r2SCAN+rVV10 run on Ba3Al2S6 (C2/c) (remark: without LO-TO splitting) finished: ω_max(Γ) = 485 cm⁻¹
DFT (r2SCAN) run on Ti2In0.5Ga0.5N (P6_3/mmc), chemically disordered alloy finished: average Ti–In bond length = 2.89 Å, average Ti–Ga bond length = 2.86 Å, average NN distance d(In–In) = 3.07 Å, average In–Ga bond length = 3.03 Å, average NN distance d(Ga–Ga) = 2.99 Å
r2SCAN+rVV10 run on triclinic Ni3GeS5 (P-1) finished: density = 4.66 g/cm^3, energy relative to competing phases = 15 meV atom⁻¹, energy of cohesion = 4.26 eV/atom, D(EF) = 0.05 per eV per atom
DFT (r2SCAN) run on orthorhombic Ca2Ni3 (Cmce) finished: ρ × λ (worst axis) = 40.1 ×10⁻¹⁶ Ω m²
DFT (r2SCAN) run on tetragonal MnPt5Sb (P4/mmm) finished: imaginary part of the interband dielectric function at 0.5 eV = 44, imaginary part of the interband dielectric function at 0.75 eV = 42, imaginary part of the interband dielectric function at 1 eV = 35, imaginary part of the interband dielectric function at 1.25 eV = 40, imaginary part of the interband dielectric function at 1.5 eV = 42, imaginary part of the interband dielectric function at 2 eV = 33
DFT (r2SCAN) run on tetragonal MnPd6Sb (P4/mmm) finished: density = 10.87 g/cm^3, energy relative to competing phases = 8 meV atom⁻¹, energy of cohesion = 4.18 eV/atom, D(EF) = 0.50 per eV per atom
DFT (r2SCAN) run on TaO(PO4) (P4/n), (001) surface finished: surface ionisation energy = 9.2 eV
DFT (r2SCAN) run on tetragonal CoGaGe (P4/nmm) finished: formation energy = -0.1 eV/atom